{"formula": "ω-Hf", "xc": "LAK", "unit cell volume [Å³]": 69.30, "number of atoms in the cell": 3, "volume per atom [Å³]": 23.10}
{"formula": "SnY6As2Te3", "sg": "C2/m, #12", "xc": "r2SCAN+rVV10", "conventional cell volume (Z = 2) [Å³]": 664.6}
{"formula": "BaSiN2", "sg": "I-42d", "xc": "LAK", "unit cell volume [Å³]": 234.5, "number of formula units Z": 4}
{"formula": "Ga3In2N5", "sg": "Cm, #8", "xc": "PBEsol", "cell volume [Å³]": 257.9, "number of atoms in the cell": 20}